Within PBE+D3(BJ), a 2D sheet of rhombohedral SbGaSe₂Te (R3m, #160) (2 layers thick) is found to have a cleavage energy of 0.49 J m⁻².

A 2D sheet of orthorhombic MoSSe (Imm2, #44) (2 layers thick) was studied in MACE-MPA-0+D3(BJ) (machine-learned potential), where its cleavage energy equals 0.54 J m⁻².

Within LDA, a 2D sheet of alpha-GeSe (Pnma, #62) (4 layers thick) (remark: doubtful) is found to have a cleavage energy of 0.38 J m⁻².

Within LDA, a sheet of NiClI (R3m) (2 layers) is found to have a cleavage energy of 0.23 J m⁻².

A 2D sheet of monoclinic ordered Bi₂S₁.₅Te₁.₅ (Cm, #8) (1L) was studied in PET-MAD-S 1.6+D3(BJ) (machine-learned potential), where its cleavage energy equals 0.36 J m⁻².

A sheet of 2H-SnS2 (P-3m1) (3 layers) was studied in PBE+D3, where its cleavage energy equals 0.34 J m⁻².

A 2D sheet of hexagonal BAs (P6̄m2, #187) (2 layers thick) was studied in rev-vdW-DF2, where its cleavage energy equals 0.33 J m⁻².

A sheet of H2ZnO2 (P-3m1) (1 layer) was studied in r2SCAN+D3(BJ), where its cleavage energy equals 0.63 J m⁻².